Ba2Ag3InSb4 (P-4m2) was studied in r²SCAN+rVV10, where its absorption of a small sphere in water (400 to 700 nm) equals 14 μm²/μm³ and its absorption of a small sphere in water (700 to 1350 nm) equals 7.9 μm²/μm³. Ag2Au8Ge (P4/mmm, no. 123) was studied in r2SCAN meta-GGA, where its absorption of a small sphere in water (400 to 700 nm) equals 29 μm²/μm³ and its absorption of a small sphere in water (700 to 1350 nm) equals 1.6 μm²/μm³. LaTaGe3 (P63/mmc, no. 194) was studied in r2SCAN meta-GGA, where its absorption of a small sphere in water (400 to 700 nm) equals 9.5 μm²/μm³ and its absorption of a small sphere in water (700 to 1350 nm) equals 4.6 μm²/μm³. Within r2SCAN meta-GGA, Y3Mg3CuAuAl (P-6) is found to have an absorption of a small sphere in water (400 to 700 nm) of 23 μm²/μm³ and an absorption of a small sphere in water (700 to 1350 nm) of 5.1 μm²/μm³. Within r2SCAN meta-GGA, TaNiRuRh (Pmmm, no. 47) is found to have an absorption of a small sphere in water (400 to 700 nm) of 7.6 μm²/μm³ and an absorption of a small sphere in water (700 to 1350 nm) of 3.4 μm²/μm³. Rh8Sn (I4/mmm, no. 139) was studied in r2SCAN meta-GGA, where its absorption of a small sphere in water (400 to 700 nm) equals 9.2 μm²/μm³ and its absorption of a small sphere in water (700 to 1350 nm) equals 2.1 μm²/μm³. V12AlAs3 (Pmmm, no. 47) was studied in r2SCAN meta-GGA, where its absorption of a small sphere in water (400 to 700 nm) equals 9.7 μm²/μm³ and its absorption of a small sphere in water (700 to 1350 nm) equals 3.3 μm²/μm³. SrIrPdGa2 (I-4m2, no. 119) was studied in r2SCAN meta-GGA, where its absorption of a small sphere in water (400 to 700 nm) equals 22 μm²/μm³ and its absorption of a small sphere in water (700 to 1350 nm) equals 6.8 μm²/μm³.